Simulation summary

[PET-OMat-S+D3(BJ) (machine-learned potential)] BaSrAg2S2Se (space group Cm): unit cell volume (14 atoms) = 368.3 Å³
[rSCAN] hexagonal Au3Zn (space group P-6m2): unit cell volume = 67.13 Å³, number of atoms in the cell = 4, volume per atom = 16.78 Å³
[PET-MAD-S 1.6 (machine-learned potential)] monoclinic Ru2Rh (space group C2/c): unit cell volume = 162.9 Å³, number of formula units Z = 4, volume per atom = 13.58 Å³
[DFT-r2SCAN] tetragonal NaY3Sc4Si3Te (space group P4/nmm): unit cell volume (Z = 2) = 569.0 Å³